AlAs4GaInV [Pm], +2.4% [100] uniaxial strain / r2SCAN / longest distance from As to its first shell of neighbours: 2.638 Å / mean transverse strain: -0.622 %